compound, symmetry, theory, average volume per atom [A^3/atom]
Bi2AlCrO6, Pc, r2SCAN+U, 12